Simulation summary

Within r2SCAN, CCo<sub>2</sub>La<sub>2</sub>Zn<sub>2</sub> (C2/m) is found to have a worst-axis ρ<sub>0λ</sub> of 46.0 ×10⁻¹⁶ Ω m².
Within r2SCAN, BBeO<sub>5</sub>Ta (P2<sub>1</sub>/c) is found to have a net magnetic moment μ of 0.00 μB/atom.